{"compound": "Li2Ta3", "space_group": "#139", "method": "HSE06 hybrid DFT", "conventional cell volume [Å³]": 174.3, "number of formula units Z": 2}